RuNiSi2 (Pmn21) was studied in SevenNet-0 (machine-learned potential), where its conventional cell volume equals 104.4 Å³ and its number of atoms in the cell equals 8. Within PBEsol, ZrNbSi2 (Immm) is found to have a volume of the unit cell (8 atoms) of 132.0 Å³. La2CoZrO6 (Fm-3m) was studied in r2SCAN+rVV10 (remark: not the ground state), where its conventional cell volume equals 516.2 Å³ and its number of formula units Z equals 4. Within PBE, GaP is found to have a conventional cell volume of 166.5 Å³ and a number of atoms in the cell of 8. Within r2SCAN, Ca3PtZn2 (Pnma) is found to have a cell volume of 620.6 Å³, a number of formula units Z of 4 and a volume per atom of 25.86 Å³. La2CrTaN5 (P21) was studied in r2SCAN, where its unit-cell volume (Z = 2) equals 247.5 Å³ and its volume per atom equals 13.75 Å³. Ti2Ni (Fmmm) was studied in r2SCAN, where its conventional cell volume equals 173.3 Å³ and its number of atoms in the cell equals 12. Within HSE06, Rb2MgO2 (I-42d) is found to have a conventional cell volume of 367.2 Å³ and a number of formula units Z of 4.